DFT results

With r²SCAN, we obtain for Ti3MnN4 (No. 139) a unit cell volume (Z = 4) of 302.1 Å³.

Calculations on NaIn3 (Pm-3m) with PET-MAD-S 1.6 (machine-learned potential) yield a unit cell volume (Z = 1) of 100.5 Å³.

Calculations on Sc2Ru4GaIn (P4/mmm) with vdW-DF2 yield a volume of the conventional unit cell of 136.9 Å³ and a number of formula units Z of 1.

With r²SCAN, we obtain for In2O (Ibam) a cell volume V (12 atoms) of 243.1 Å³.

Calculations on AlGaInBP4 (No. 82) with rev-vdW-DF2 yield a cell volume of 309.5 Å³ and a number of formula units Z of 2.

With SevenNet-l3i5+D3(BJ) (machine-learned potential), we obtain for AlBNP (No. 160) a unit cell volume (hexagonal axes) of 133.7 Å³ and a number of atoms in the cell of 12.

With SevenNet-l3i5 (machine-learned potential), we obtain for GeSiO4 (No. 150) a cell volume V (12 atoms) of 206.7 Å³.

Calculations on ZnAuAl2Ba (No. 107) with GGA-PBEsol yield a unit cell volume of 219.2 Å³, a number of formula units Z of 2 and a volume per atom of 21.92 Å³.

Calculations on InAuZr4 (No. 10) with HSE yield a unit cell volume (6 atoms) of 129.9 Å³.

With r2SCAN+D3(BJ), we obtain for Au4Si (No. 121) a unit cell volume (Z = 2) of 176.6 Å³.

With TM, we obtain for VS (No. 187) a unit cell volume of 25.97 Å³ and a number of formula units Z of 1.

Calculations on ReNaO4 (No. 215) with r²SCAN yield a cell volume (Z = 1) of 99.06 Å³.